{"formula": "sodium tantalum fluoride (NaTaF6)", "sg": "I4/m", "xc": "r2SCAN0", "unit cell volume [Å³]": 284.0, "number of atoms in the cell": 16}